Compound  Symmetry  Theory  Remark  Total spin moment [μB per formula unit]
tetragonal SiH₄  I4̄2m, no. 121  r²SCAN+D3  -  0.00
orthorhombic Ba₄InO  Cmcm, no. 63  rev-vdW-DF2  the magnetic order is undecided  1.03
tetragonal Sc₂MgAl  P4/mmm, no. 123  r²SCAN  -  0.00
trigonal Li₂IrBr₆  P3̄1m, no. 162  vdW-DF2  -  0.44
orthorhombic SrSc₂O₂  Pmmn, no. 59  r²SCAN  -  0.00
triclinic FeF₄  P1, no. 1  r²SCAN+U  -  1.33
cubic Mn₃Ni₅  Im3̄m, no. 229  PBE  another spin order may be lower  14.03
tetragonal TiCo₂Ni  I4̄m2, no. 119  GAM  doubtful; another spin order may be lower  2.47